Simulation summary

1. Al$_4$SiO$_8$ (#12), boron atom occupying a silicon lattice site (B$_{\mathrm{Si}}$): r2SCAN with HSE06 band edges FWHM at 300 K of the luminescence from electron capture by a centre of charge 0 0.85 eV